DFT results

Formula  Symmetry  Case  Functional  Remark  Result  experiment
CaY2O4  Fd-3m  Sr_{Y}  r2SCAN, against HSE06's band edges  -  defect acceptor level above the valence band edge 1.15 eV; depth of the defect's deepest level from the nearer band edge 1.15 eV  -
La3Ni2Ga4  C2/m  -  DFT-r2SCAN  -  lanthanum 5d density of states at the Fermi energy per eV per lanthanum atom 0.81; lanthanum 4f density of states at the Fermi energy per eV per lanthanum atom 0.089; nickel 3d density of states at the Fermi energy per eV per nickel atom 0.54; gallium 4s density of states at the Fermi energy per eV per gallium atom 0.041; gallium 4p density of states at the Fermi energy per eV per gallium atom 0.44  -
Hf2ZrPt4Sb4  I-42m  at 300 K  DFT-r2SCAN  -  lattice contribution to the thermal conductivity 8.2 W/m·K; κL (isotopically pure) 8.3 W/m·K; lattice thermal conductivity of a polycrystal with 100 nm grains 4.1 W/m·K; phonon thermal diffusivity Dph 4.8 mm²/s; CV/V 1.73 MJ/(m³ K); heat-capacity-weighted relative anharmonic linewidth (% of phonon frequency) 0.48  -
LaAg3Cl6  R-3  -  r2SCAN+rVV10  -  V/N 26 Å3/atom  -
BaCuSi2P3  P2_1/m  O_{P}, site 4f at 0.38 0.55 0.25, in the growth that favours it most  r2SCAN with HSE06 band edges  -  defect formation energy at mid-gap 1.97 eV  -
K2MnGeF6  R-3  -  DFT-r2SCAN  -  net magnetic moment μ 0.5 μB/atom  -
KGaSe2  I4/mcm  -  DFT-r2SCAN  -  lowest q = 0 optical phonon frequency ν_opt (minus sign if imaginary) 81.05 cm^-1  -
AgAu6Ga  P4/mmm  -  DFT-r2SCAN  -  principal component of the electric field gradient at the silver site 0.92 ×10²¹ V/m²; Ag-site field-gradient asymmetry parameter 0.00; principal component of the electric field gradient at the gallium site -0.48 ×10²¹ V/m²; Ga-site field-gradient asymmetry parameter 0.00; size of the Ga NMR quadrupolar coupling CQ 1.99 MHz; highest NQR transition frequency for Ga 0.994 MHz  -
Sc4InC2As  P-6m2  -  DFT-r2SCAN  -  real relative permittivity (n² − k²) at 633 nm 0.92; imaginary dielectric function ε2(633 nm) 14  -
Ba2NiPaO6  Fm-3m  -  r2SCAN+U  -  CIE 1976 lightness 34; CIELAB a* (+ red, − green) -4; yellowness (b*) -10; chroma (C*ab) 11  -
La3Zn2In3  Cmcm  -  DFT-r2SCAN  -  stiffness coefficient c44 26.3 GPa; stiffness coefficient c55 47.5 GPa; stiffness coefficient c66 34.4 GPa  -
chalcopyrite CuAlSe2  -  -  DFT-HSE06  -  calculated VBM–CBM gap 2.3 eV  band gap = 2.67 eV (chalcopyrite)
CsLi2BS3  Pnma  at 300 K  DFT-r2SCAN  -  grain-interior phonon thermal conductivity parallel to a at 100 nm grain size 0.50 W/m·K; intragranular κ_lat along the b axis (grain size 100 nm) 0.63 W/m·K; phonon thermal conductivity in the c direction inside one 100 nm grain 0.55 W/m·K  -
LaVO4  I4_1/a  at 300 K  DFT-r2SCAN  -  median phonon MFP for thermal transport 23 nm; median vg (heat carriers) 2.8 km/s; median τph (heat carriers) 6.4 ps  -
L10 CoPt  P4/mmm  dilute Ir solute  DFT-r2SCAN  it replaces Pt; with a chemical potential of -0.18 eV for the replaced atom  impurity solution energy relative to its pure element 0.33 eV  -
YScPt2  P4/mmm  -  DFT-r2SCAN  -  NN Sc–Pt separation 2.84 Å; NN Y–Pt separation 3.03 Å  -
Li4As2O7  P-1  at 600 K  DFT-r2SCAN  -  wavenumber below which vibrational modes carry 50% of the heat current 53 cm^-1; wavenumber below which vibrational modes carry 90% of the heat current 230 cm^-1  -
Co3Pd2  P-3m1  -  PET-OMat-S (machine-learned potential)  -  V/N 13 Å3/atom  -
MgAl2  I4_1/amd  vacancy-mediated Al self-diffusion, path: the easiest that leads in all three directions  r2SCAN on a learned potential's paths  -  3D migration barrier 1.10 eV  -
Sc3AlN4  Pm-3m  at 2 GPa  DFT-HSE06  -  calculated VBM–CBM gap 1.4 eV  -
V16Zn3Sn5  P4/mmm  double counting: fixed, bands: pbesol, kelvin: 600  PBEsol+DMFT at 600 K with a fixed double counting  -  DMFT magnetic-ion character of the band-edge states (lesser of the two edge values, 0 if there is no gap or a broad band defines it) 0.00 %  -
SrCa3Zn2  P4mm  -  DFT-PBEsol  -  lowest q = 0 optical phonon frequency ν_opt (minus sign if imaginary) 47.24 cm^-1  -
As2Cl5  P-1  -  DFT-HSE06  -  calculated smallest valence-to-conduction band separation at the same k-point 2.68 eV  -
LiMnI4  P2/m  -  PBEsol+DMFT  -  largest lasting magnetic moment of any d shell in the paramagnetic regime 4.399 Bohr magnetons; instantaneous d-shell moment (maximum over sites) 4.474 Bohr magnetons  -
BeFeGe2O6  C2/c  -  r2SCAN+U  -  heat of formation -2.0 eV atom⁻¹  -
orthorhombic RuB2 (001) grown on orthorhombic Cu3AsS4 (010)  -  -  r2SCAN+rVV10  -  minimum atom–atom distance between film and substrate 1.91 Å; interfacial dipole energy -1.64 eV  -
CaB2S4  Cccm  electrons as charge carriers  HSE06 + SOC  -  S (300 K, doping 1e+18 cm⁻³) -425 uV/K; S (300 K, doping 1e+19 cm⁻³) -233 uV/K; S (300 K, doping 1e+20 cm⁻³) -79 uV/K  -
LaIrCuZn  R3m  on the lattice of SrIrCuZn  DFT-HSE06  -  calculated VBM–CBM gap 0.0 eV  -
Bi2CoMnO6  C2/c  -  r2SCAN+U  -  NN Mn–O separation 1.90 Å; NN Co–O separation 2.08 Å; NN Bi–O separation 2.23 Å  -
CdHgS2  P4/mmm  1 + 1 superlattice  DFT-PBEsol  -  DOS within ~0.4 eV of EF 0.249 states/eV per atom  -
LaGeSi  I-4m2  -  DFT-r2SCAN  -  smallest silicon–silicon separation d_min 2.35 Å; NN Ge–Si separation 2.48 Å; NN La–Ge separation 3.23 Å  -
ScInN2  Pmmm  -  DFT (LDA)  doubtful  hole effective mass (harmonic mean over directions) 0.543 m0  -